Simulation summary

DFT-r2SCAN run on BaCa2Ga in P4/mmm finished: energy above the convex hull = 85 meV per atom, cohesive energy = 2.48 eV per atom, density of states at the Fermi level = 0.67 per eV per atom, unrenormalised electronic heat capacity coefficient = 6.32 mJ/(mol K²), density ρ = 3.19 g/cm³